First-principles data

Calculations on PdCs₂Br₄ (P4/mmm, No. 123) with r²SCAN+rVV10 yield a nearest neighbours (Pd–Br) of 2.46 Å and a nearest neighbours (Cs–Br) of 3.64 Å.
Calculations on C₄H₈Cl₂N₈Zn (P1̄, No. 2) with r²SCAN+rVV10 yield a nearest neighbours (N–H) of 1.01 Å, a nearest neighbours (C–N) of 1.17 Å, a nearest neighbours (Zn–N) of 1.94 Å and a nearest neighbours (Zn–Cl) of 2.25 Å.
With r²SCAN, we obtain for HgCa₂SrF₈ (Pmmm, No. 47) a nearest neighbours (Ca–F) of 2.36 Å, a nearest neighbours (Hg–F) of 2.40 Å and a nearest neighbours (Sr–F) of 2.46 Å.
Calculations on Sn₂IrZr₆ (P6̄2m, No. 189) with r²SCAN yield a nearest neighbours (Zr–Ir) of 2.68 Å and a nearest neighbours (Zr–Sn) of 3.03 Å.
With r²SCAN, we obtain for GaPt₆La₂B (I4mm, No. 107) a nearest neighbours (Pt–B) of 2.14 Å, a nearest neighbours (Pt–Ga) of 2.35 Å and a nearest neighbours (La–Pt) of 2.99 Å.
With r²SCAN, we obtain for VBi₆O₁₂ (R3̄, No. 148) a nearest neighbours (V–O) of 1.90 Å and a nearest neighbours (Bi–O) of 2.17 Å.
Calculations on Mn₄WTi₅ (P4/mmm, No. 123) with r²SCAN yield a nearest neighbours (Ti–Mn) of 2.66 Å and a nearest neighbours (Ti–W) of 2.71 Å.
With r²SCAN, we obtain for RaBPO₅ (P3₂21, No. 154) a nearest neighbours (B–O) of 1.45 Å, a nearest neighbours (P–O) of 1.50 Å and a nearest neighbours (Ra–O) of 2.78 Å.